- monoclinic ordered Ca2Mg0.5Zn0.5O3 (C2/m, #12): DFT (r2SCAN) average distance between Zn and its 6 nearest neighbours 2.231 angstrom, average distance between Mg and its 6 nearest neighbours 2.207 angstrom